Formula  Symmetry  Functional  Result
Ca4Pd2Ag  Cm  r2SCAN  unit-cell volume 768.0 Å³; number of formula units Z 4
TiAl4  R-3m  r²SCAN+SOC  volume of the unit cell (hexagonal axes, 15 atoms) 245.5 Å³
BaSrHfZrO6  F-43m  PBE  cell volume V (40 atoms) 588.7 Å³; volume per atom 14.72 Å³
Hf3NiRh2As3  P3m1  r2SCAN  volume of the unit cell (Z = 1) 160.6 Å³; volume per atom 17.84 Å³
Ti3Os  Immm  HSE06  unit cell volume 125.7 Å³; number of formula units Z 2
NaMnPuCl6  P-31c  r²SCAN+U+rVV10  unit cell volume 468.5 Å³; number of atoms in the cell 18; volume per atom 26.03 Å³
Tl2Pd2O7  Fd-3m  r2SCAN  conventional cell volume 1041 Å³; number of atoms in the cell 88; volume per atom 11.83 Å³
In4Ga2Sb3As3  P3m1  r2SCAN  unit-cell volume (Z = 1) 358.0 Å³; volume per atom 29.84 Å³
tetragonal Zn3P2  -  r²SCAN+rVV10  unit cell volume (40 atoms) 722.0 Å³
Cs2O8IBr  I-4m2  PET-OMat-S+D3(BJ) (machine-learned potential)  volume of the unit cell 518.5 Å³; number of formula units Z 2
HfS  I41md  r²SCAN+D3(BJ)  unit cell volume 134.9 Å³; number of atoms in the cell 8
2H-CuCoO2  -  r2SCAN  conventional cell volume (8 atoms) 78.16 Å³
FeVSi2O6  Pna21  r²SCAN+U  unit cell volume (Z = 4) 444.8 Å³
MgLiVO4  Cmcm  PET-MAD-S 1.6 (machine-learned potential)  cell volume V (Z = 4) 300.3 Å³
ordered GeS0.25Se1.5Te0.25  P3m1  r²SCAN+D3(BJ)  unit-cell volume 276.2 Å³; number of atoms in the cell 12
anti-Ruddlesden-Popper Sr4Sb2O  -  r²SCAN+rVV10  unit-cell volume 422.9 Å³; number of atoms in the cell 14